Simulation summary

* La₆CmO₁₂ (space group R3̄, No. 148): r2SCAN spin splitting between the valence band edges 0.03 eV, E_CBM(opposite spin) − E_CBM 1.65 eV
* CaO₁₀P₂Zn₂ (space group Pbcn, No. 60): HSE06 calculated direct band gap 3.43 eV
* defect stannite zinc selenogallate (space group I4̄2m, No. 121): r2SCAN+rVV10 formation enthalpy -0.8 eV/atom
* AlBe₃CuO₅ (space group R3m, No. 160): PBEsol cell volume per atom 8 Å3/atom